Crystal  Space group  System  Method  Remark  Result
CaAgP  P-62m  silver vacancy (V_Ag)  r²SCAN with HSE06 band edges  -  trap level E_t − E_v (0/-1) 0.02 eV; trap depth E_c − E_t (0/-1) 0.13 eV
BaCuScTe2Se  Cmcm  Ba vacancy  DD-RSH-CAM  -  trap level E_t − E_v (0/-1) 0.01 eV; trap depth E_c − E_t (0/-1) 1.21 eV; trap level E_t − E_v (-1/-2) 0.06 eV; trap depth E_c − E_t (-1/-2) 1.17 eV
MgSiP2 (magnesium silicon phosphide)  Pna2_1  substitutional arsenic impurity at the silicon site (As_Si)  DD-RSH-CAM  -  trap level E_t − E_v (+1/0) 1.69 eV; trap depth E_c − E_t (+1/0) 1.04 eV; trap level E_t − E_v (0/-1) 2.07 eV; trap depth E_c − E_t (0/-1) 0.65 eV
BaAl4O7  Pmn2_1  oxygen vacancy (V_O), at (0.13, 0.73, 0.83) on the 4b Wyckoff position  HSE06  further charges may be stable  trap level E_t − E_v (+2/0) 3.89 eV; trap depth E_c − E_t (+2/0) 2.17 eV